BiSeO (No. 139) | HSE06 | cell volume per atom: 20.5 Å³ per atom
Rb2Se3 (Cmc21) | r²SCAN and r²SCAN+rVV10 (remark: signs depend on the cell's orientation) | clamped-ion electro-optic coefficient r33: 29.6 pm/V | clamped-ion electro-optic coefficient r51: 23.1 pm/V | clamped-ion electro-optic coefficient r13: 17.9 pm/V | clamped-ion electro-optic coefficient r42: 1.39 pm/V | clamped-ion electro-optic coefficient r23: 2.04 pm/V